Computed values

| compound | space group | case | theory | result |
|---|---|---|---|---|
| HoPt2Si2 | P4/nmm | - | DFT (r2SCAN) | interband ε2 (0.5 eV) 42; interband ε2 (0.75 eV) 21; interband ε2 (1 eV) 17; interband ε2 (1.25 eV) 19; interband ε2 (1.5 eV) 17; interband ε2 (2 eV) 10 |
| BaPt | #194 | - | DFT (r2SCAN) | phonon-limited resistivity at 300 K 28.0 μΩ cm |
| K2Te | Fm-3m | at 300 K | r2SCAN+rVV10 | frequency below which heat is carried in 100 nm grains (50%) 47 cm-1; frequency below which heat is carried in 100 nm grains (90%) 105 cm-1 |
| MgYRh2Sn2 | P-3m1 | - | DFT (PBEsol) | lowest optical phonon at the zone centre (negative if imaginary) 89.82 cm⁻¹ |
| C₁₀H₁₀Cl₄N₂Pt | #12 | pressure: 6 GPa | r2SCAN+D3(BJ) | electron effective mass 1.91 electron masses |
| MnPd9Ag2 | P4/mmm | - | DFT (r2SCAN) | shear modulus 49.8 GPa; Young's modulus 135 GPa; Poisson ratio 0.36; density 11.1 g/cm³; hydrostatic bulk modulus 161 GPa; universal anisotropy index 1.5 |
| C₁₂H₁₂B₂N₄ | #14 | - | r2SCAN+rVV10 | mean Bader charge (C) 0.11 e; mean Bader charge (H) 0.18 e; mean Bader charge (B) 1.43 e; mean Bader charge (N) -1.57 e |
| SrCaAl₄ | #44 | - | DFT (PBEsol) | volume 23.3 Å³ per atom |